With r2SCAN meta-GGA, we obtain for tetragonal Zr₅SbAs₂ [I4/mcm] an absolute value of the nuclear quadrupole coupling constant of arsenic of 46.0 MHz and a frequency of the uppermost As NQR line of 24.0 MHz.
With r2SCAN meta-GGA, we obtain for hexagonal KAs₄O₆(N₃) [P6/mmm] an absolute value of the nuclear quadrupole coupling constant of arsenic of 196 MHz, a frequency of the uppermost As NQR line of 98.1 MHz, an EFG tensor eigenvalue V_zz for O of 10.4 ×10²¹ V/m², an O-site field-gradient asymmetry parameter of 0.94, an absolute value of the nuclear quadrupole coupling constant of oxygen of 6.44 MHz and a frequency of the uppermost O NQR line of 1.72 MHz.
With r2SCAN meta-GGA, we obtain for triclinic Ni₄CuAl [P1̄] an absolute value of the nuclear quadrupole coupling constant of aluminum of 2.71 MHz and a frequency of the uppermost Al NQR line of 0.795 MHz.
Calculations on orthorhombic LiBaClF₂ [Cmcm] with r2SCAN meta-GGA yield an absolute value of the nuclear quadrupole coupling constant of barium of 42.1 MHz, a frequency of the uppermost Ba NQR line of 21.3 MHz, an EFG tensor eigenvalue V_zz for Cl of -1.54 ×10²¹ V/m², a Cl-site field-gradient asymmetry parameter of 0.84, an absolute value of the nuclear quadrupole coupling constant of chlorine of 3.04 MHz and a frequency of the uppermost Cl NQR line of 1.69 MHz.
With r²SCAN+rVV10, we obtain for tetragonal Ag₂MnAsSe₄ [I4̄] an absolute value of the nuclear quadrupole coupling constant of arsenic of 2.21 MHz, a frequency of the uppermost As NQR line of 1.10 MHz, an EFG tensor eigenvalue V_zz for Se of 31.6 ×10²¹ V/m² and a Se-site field-gradient asymmetry parameter of 0.04.
Calculations on orthorhombic Rb₂VCl₅ [Fmm2] with r²SCAN+U+rVV10 yield an absolute value of the nuclear quadrupole coupling constant of vanadium of 14.1 MHz and a frequency of the uppermost V NQR line of 2.89 MHz.
Calculations on hexagonal ZrCuAu [P6̄m2] with r2SCAN meta-GGA yield an absolute value of the nuclear quadrupole coupling constant of copper of 34.8 MHz and a frequency of the uppermost Cu NQR line of 17.4 MHz.
Calculations on monoclinic In₂Zr₂TiS₆ [C2/m] with r2SCAN meta-GGA yield an absolute value of the nuclear quadrupole coupling constant of zirconium of 8.49 MHz, a frequency of the uppermost Zr NQR line of 2.53 MHz, an EFG tensor eigenvalue V_zz for Ti of -2.85 ×10²¹ V/m², a Ti-site field-gradient asymmetry parameter of 0.82, an absolute value of the nuclear quadrupole coupling constant of titanium of 17.0 MHz and a frequency of the uppermost Ti NQR line of 3.38 MHz.